Computed values

Within DFT-HSE06, Hg3SbI3 (Pm, #6) is found to have a calculated min. direct gap of 1.08 eV, a calculated E_g (with SOC) of 1.00 eV and a calculated spin-orbit-corrected direct band-gap energy of 1.00 eV.
Within DFT-HSE06, Mg3Se2S (Cc, #9) is found to have a calculated min. direct gap of 3.81 eV.